Simulation summary

Within DFT (PBEsol), trigonal intermetallic Co2NiAg3 [No. 156] (biaxially strained by -1% in the (0001) plane) (remark: doubtful) is found to have a ΔE vs. the undeformed cell of 2.996 meV per atom. Within DFT (PBEsol), zinc-blende CdTe (applied [001]–[110] shear of +4.5%) is found to have a ΔE vs. the undeformed cell of 4.280 meV per atom and a τ_shear of 0.892 GPa. Within PBEsol+D3(BJ)+SOC, rhombohedral InAl3P2Sb2 [No. 160] (+1.5% biaxial strain parallel to (0001), zero out-of-plane strain) is found to have a ΔE vs. the undeformed cell of 5.482 meV per atom and an avg. in-plane stress (+ = tension) of 2.255 GPa. tetragonal silver mercury tin sulfide (Ag2HgSnS4) [No. 121] ([001] axis strained uniaxially by +0.5%) was studied in DFT (PBEsol), where its ΔE vs. the undeformed cell equals 0.049 meV per atom and its longitudinal stress in uniaxial tension (+) or compression (−) equals 0.133 GPa.